Computed values

Crystal	Space group	Method	Result
GaTa5	Cmmm	r2SCAN	E_hull 74 meV per atom; E_coh per atom 7.19 eV per atom; Fermi-level density of states 0.92 per eV per atom; γ_band 13.08 mJ/(mol K²); mass per unit volume 15.42 g/cm^3; formation enthalpy with spin-orbit coupling -0.087 eV per atom
In4Sc3Zr2	C2/m	r2SCAN	E_hull 74 meV per atom; E_coh per atom 4.09 eV per atom; Fermi-level density of states 0.55 per eV per atom; γ_band 11.70 mJ/(mol K²); mass per unit volume 6.35 g/cm^3
As4Ni2Pd2Ti2Zr	Pm	r2SCAN	E_hull 20 meV per atom; E_coh per atom 4.80 eV per atom; Fermi-level density of states 0.17 per eV per atom; γ_band 4.3 mJ/(mol K²); mass per unit volume 7.69 g/cm^3
MgNSc2Sn	P4/mmm	r2SCAN	E_hull 88 meV per atom; E_coh per atom 4.67 eV per atom; Fermi-level density of states 0.41 per eV per atom; γ_band 4.80 mJ/(mol K²); mass per unit volume 4.78 g/cm^3; formation enthalpy with spin-orbit coupling -1.103 eV per atom
MoPd4	I4/m	r2SCAN	E_hull 11 meV per atom; E_coh per atom 4.48 eV per atom; Fermi-level density of states 0.89 per eV per atom; γ_band 10.50 mJ/(mol K²); mass per unit volume 11.7 g/cm^3
Al2Ni5Pt	Pbam	r2SCAN	E_hull 8 meV per atom; E_coh per atom 5.02 eV per atom; Fermi-level density of states 0.48 per eV per atom; γ_band 9.12 mJ/(mol K²); mass per unit volume 9.65 g/cm^3; formation enthalpy with spin-orbit coupling -0.497 eV per atom
Y2Sc2BiSb	I4mm	r2SCAN+rVV10	E_hull 22 meV per atom; E_coh per atom 4.64 eV per atom; Fermi-level density of states 0.79 per eV per atom; γ_band 11.16 mJ/(mol K²); mass per unit volume 6.31 g/cm^3; formation enthalpy with spin-orbit coupling -0.881 eV per atom
Mn3Se2S4	P3m1	r2SCAN+rVV10	E_hull 7 meV per atom; E_coh per atom 3.88 eV per atom; Fermi-level density of states 0.16 per eV per atom; γ_band 3.51 mJ/(mol K²); mass per unit volume 4.34 g/cm^3
Sr2Rh4GaAs3	P-4m2	r2SCAN	E_hull 51 meV per atom; E_coh per atom 4.52 eV per atom; Fermi-level density of states 0.49 per eV per atom; γ_band 11.5 mJ/(mol K²); mass per unit volume 7.89 g/cm^3
H15Pa4	I-43d	r2SCAN	E_hull 0.0 meV per atom; E_coh per atom 3.59 eV per atom; Fermi-level density of states 0.27 per eV per atom; γ_band 12.3 mJ/(mol K²); mass per unit volume 9.06 g/cm^3; formation enthalpy with spin-orbit coupling -0.410 eV per atom
La2IrGa8	P4/mmm	r2SCAN	E_hull 120 meV per atom; E_coh per atom 3.97 eV per atom; Fermi-level density of states 0.34 per eV per atom; γ_band 8.9 mJ/(mol K²); mass per unit volume 7.60 g/cm^3; formation enthalpy with spin-orbit coupling -0.542 eV per atom
AuBa2Ge4Pd3	P-4m2	r2SCAN	E_hull 46 meV per atom; E_coh per atom 4.16 eV per atom; Fermi-level density of states 0.50 per eV per atom; γ_band 11.7 mJ/(mol K²); mass per unit volume 8.36 g/cm^3; formation enthalpy with spin-orbit coupling -0.629 eV per atom